DFT results

[DFT-r2SCAN] Ga3Al2P3S3 (Pmm2, #25): effective longitudinal optical phonon frequency = 44 meV
[DFT-r2SCAN] BaLa2Ti3O10 (Cmcm): effective longitudinal optical phonon frequency = 69 meV
[DFT-r2SCAN] orthorhombic MgSiN2 (Pna21): effective longitudinal optical phonon frequency = 104 meV
[DFT-r2SCAN] K2PaF7 (C2/c): effective longitudinal optical phonon frequency = 40 meV